Calculated properties

| Compound | Space group | Method | Remark | Result |
|---|---|---|---|---|
| MnTlAl2 | I4/mmm | DFT-r2SCAN | not the ground state | unit cell volume 143.8 Å³; number of formula units Z 2 |
| Y2MoNbSi2 | P-4m2 | DFT-r2SCAN | - | unit-cell volume (Z = 1) 120.7 Å³ |
| L21 ScPt2In | - | AM05+SOC | - | cell volume V 274.3 Å³; number of formula units Z 4 |
| AlInAu2Sb4 | P222 | DFT-PBEsol | - | volume of the unit cell 187.0 Å³; number of atoms in the cell 8 |
| Cd(OCN)2 | C2/m | r2SCAN+rVV10 | - | unit cell volume (Z = 2) 193.6 Å³ |
| ScTaCoRu | F-43m | DFT-r2SCAN | - | volume of the unit cell (Z = 4) 247.0 Å³ |
| In3Bi2 | C2/m | SG4 | doubtful: it relaxed to a cell whose proportions differ from the given one's by over 8% | unit-cell volume 310.3 Å³; number of atoms in the cell 10 |
| BeZn3SeTe3 | Cm | DFT-PBEsol | - | cell volume (16 atoms) 399.4 Å³ |